| Compound | Space group | Case | Theory | Result |
|---|---|---|---|---|
| Rb4OBr2(001) slab | I4/mmm | 8.5 Å thick | DFT-LDA | surface EA 1.32 eV |
| CaPbBr4 | C2/m | - | r²SCAN+rVV10 | E_hull 21 meV atom⁻¹; cohesion energy 3.53 eV atom⁻¹; ρ_calc 4.65 g/cm3; formation enthalpy with spin-orbit coupling -1.607 eV atom⁻¹ |